Calculated properties

C49-TiSi2/In2AsP(001) contact
functional: r²SCAN
interfacial energy per unit area (γ_int): 0.48 J/m^2